Calculated properties

According to HSE06+D3(BJ), bismuthinite (Bi2S3) [Pnma] has a unit cell volume of 472.3 Å³ and a number of formula units Z of 4. According to r2SCAN+SOC, orthorhombic Ba₂SrZn [Cmm2] has a unit cell volume of 372.0 Å³ and a number of formula units Z of 2. At the r2SCAN meta-GGA level, monoclinic HfTa₅Ni₆Al₆ [Cm] shows a unit cell volume of 505.4 Å³ and a number of atoms in the cell of 36. At the r2SCAN meta-GGA level, hexagonal SrPt₃Ga₂ [P6/mmm] shows a unit cell volume of 110.2 Å³ and a number of formula units Z of 1. At the PET-MAD-S 1.6 (machine-learned potential) level, trigonal Rb₂SnCl₆ [P3̄m1] shows a unit cell volume of 263.0 Å³, a number of formula units Z of 1 and a volume per atom of 29.23 Å³. At the r2SCAN meta-GGA level, Ca2PtZn [Pmc21] shows a unit cell volume (Z = 2) of 194.5 Å³ and a volume per atom of 24.31 Å³. According to r2SCAN+D3(BJ)-ATM, orthorhombic BaPdS₂O [Cmcm] has a unit cell volume (20 atoms) of 400.3 Å³ and a volume per atom of 20.02 Å³. At the r2SCAN meta-GGA level, rhombohedral LaScP₂ [R3̄m] shows a unit cell volume (hexagonal axes, Z = 3) of 277.7 Å³. According to r2SCAN-L, orthorhombic AlB₃P₂As₂ [Cmm2] has a unit cell volume of 238.1 Å³ and a number of formula units Z of 2. According to DFT (PBEsol), In3As2Sb [P3m1] has a unit cell volume (6 atoms) of 182.1 Å³. According to mBEEF, orthorhombic Pb₂Sn₂Se₃Te [Pmmm] has a unit cell volume of 236.6 Å³ and a number of atoms in the cell of 8. According to MACE-MPA-0+D3(BJ) (machine-learned potential), CsLaZr2O6 [Amm2] has a unit cell volume (20 atoms) of 298.7 Å³.